Computed values

r2SCAN+D3(BJ) run on RbK2ScCl6 [R-3], +1% uniaxial strain along [11-20] finished: minimum optical phonon frequency ω_min at the Γ point (imaginary modes negative) = 59.88 cm⁻¹, one-third of the trace of the high-frequency dielectric tensor = 2.483, orientationally averaged refractive index in the long-wavelength limit = 1.576
r2SCAN+rVV10 run on CsUZrTe5 [Pmma] finished: DOS at E_F with SOC = 0.35 per eV per atom
hybrid DFT (HSE06) run on NaMnSb [P4/nmm] finished: electronic part of the relative permittivity (ε_el) = 8.44, refractive index (RI) = 2.91, n_max − n_min = 0.387, electronic zero-frequency reflectivity R(0) = 0.238, high-frequency polarizability α_∞ = 12.6 Å³ per formula unit
r2SCAN+U run on Tl2NiCo3F12 [C2/m] finished: formation enthalpy = -2.19 eV per atom
r2SCAN+rVV10 with HSE06 band edges run on monolayer CaFI stacked on monolayer ZrSeS (remark: this method failed a lab check: barrier for holes) finished: valence band offset of ZrSeS with respect to CaFI = 0.764 eV
DFT (r2SCAN) run on La(SeO3)F [P-1] finished: ΔE(VB1–VB2) = 0.04 eV
DFT (r2SCAN) run on ZrCrGe [Pnma] finished: formation enthalpy = -0.58 eV per atom
r2SCAN with HSE06 band edges run on NaPO3 (sodium metaphosphate) [P-1], Vac_Na, site 2i at 0.06 0.25 0.28, in the growth that favours it most (remark: further charges may be stable) finished: formation energy in the 0 charge state with the Fermi level at the valence band maximum = 1.00 eV, formation energy in the -1 charge state with the Fermi level at the valence band maximum = 3.24 eV
r2SCAN+rVV10 with HSE06 band edges run on CdAl4Sb4S [R3m], N_S, in the growth that favours it most finished: formation energy in the 0 charge state with the Fermi level at the valence band maximum = 3.53 eV, formation energy in the -1 charge state with the Fermi level at the valence band maximum = 3.58 eV
DFT (r2SCAN) run on SrFeHf2N4 [Cmcm] finished: density of states at the Fermi energy = 0.23 per eV per atom
BEEF-vdW run on CuSiO3·H2O [R-3] finished: formation enthalpy = -1.50 eV per atom; vs lab value: formation enthalpy -324.8 kcal/mol for CuSiO3(H2O) (dioptase)
Meep, on r2SCAN with the gap of HSE06 run on Zn2Co3O8 [P63mc] finished: wire grid polarizer contrast ratio at 365 nm = 12.8 dB, wire-grid transmittance T at λ = 365 nm = 75 %
DFT (r2SCAN) run on La5Si2Bi [I4/mcm] finished: net spin magnetisation including spin-orbit coupling = 2.83 μB per formula unit
DFT (r2SCAN) run on La3Ga3Ge2 [Cmcm] finished: unscreened Drude plasma energy = 2.48 eV, minimum principal-axis bare plasma energy ħω_p,min = 2.29 eV, first (lowest) plasmon energy = 13.32 eV, fraction of incident sunlight absorbed by an opaque specimen = 49 %, VLT (10 nm film) = 27 %, hyperbolic window width = 0.00 eV
DFT (r2SCAN) run on Ca2ZnAl [P4/mmm] finished: average Bader volume of Ca = 15.3 Å³, average Bader volume of Zn = 32.4 Å³, average Bader volume of Al = 37.2 Å³
r2SCAN + SOC run on YTe2 [P4/nmm], holes (remark: The undoped crystal's own electrons and holes change the coefficient by 10 μV/K or more up to 10²⁰ per cm³ at 300 K, up to 10²¹ at 600 K and up to 10²¹ at 900 K, and the second set's often at heavier doping and lower temperature too. Those values hang on the overlap, and on giving electrons and holes the same relaxation time. r2SCAN can close a real gap) finished: S (300 K, doping 1e+18 cm⁻³) = 1 uV/K, S (300 K, doping 1e+19 cm⁻³) = 1 uV/K, S (300 K, doping 1e+21 cm⁻³) = 0 uV/K
r2SCAN with HSE06 band edges run on AlWO4 [C2/m], S_O, site 4i at 0.39 0 0.22, in the growth that favours it most (remark: further charges may be stable) finished: defect formation energy at mid-gap = 2.90 eV
r2SCAN+rVV10 run on RbPdVS4 [I4/mcm] finished: E above hull = 0.0 meV atom⁻¹, E_coh = 4.20 eV per atom, mass density = 3.17 g/cm³
DFT (r2SCAN) run on BaSr2Si3O9 [P-1] finished: elastic stiffness constant C44 = 28.9 GPa, elastic stiffness constant C55 = 30.5 GPa, elastic stiffness constant C66 = 38.9 GPa, elastic stiffness constant C14 = -2.6 GPa, elastic stiffness constant C15 = 0.1 GPa, elastic stiffness constant C16 = -11.2 GPa
DFT (r2SCAN) run on Pd15PtIn4 [P4/mmm] finished: unscreened Drude plasma energy = 3.79 eV, minimum principal-axis bare plasma energy ħω_p,min = 3.11 eV, plasmonic FOM (−Re ε/Im ε) at 633 nm = 0.27, fraction of incident sunlight absorbed by an opaque specimen = 33 %, VLT (10 nm film) = 21 %, hyperbolic window width = 0.00 eV
DFT (r2SCAN) run on NaClF5 [Cmcm] finished: principal EFG component V_zz at the Na site = 0.63 ×10²¹ V/m², Na quadrupolar asymmetry parameter η_Q = 0.65, magnitude of the Na quadrupole coupling constant = 1.59 MHz, highest NQR transition frequency for Na = 0.847 MHz, principal EFG component V_zz at the Cl site = -47.1 ×10²¹ V/m², Cl quadrupolar asymmetry parameter η_Q = 0.01
DFT (r2SCAN) run on ScTi2Pd3 [Cmmm] finished: average QTAIM charge of Sc = 1.57 e, average QTAIM charge of Ti = 1.35 e, average QTAIM charge of Pd = -1.43 e
a thermal average over PBEsol's bands (fitted to HSE06's, with spin-orbit coupling) run on Ag2CdSiTeS3 [Cm] finished: electron conductivity effective mass (HSE06) = 0.210 m_0, m*_h,cond (HSE06 bands) = 0.913 m_0
DFT (r2SCAN) run on RbYS4 [P4/nbm], at 600 K finished: frequency at 50% cumulative lattice thermal conductivity for 100 nm grains = 69 cm⁻¹, frequency at 90% cumulative lattice thermal conductivity for 100 nm grains = 169 cm⁻¹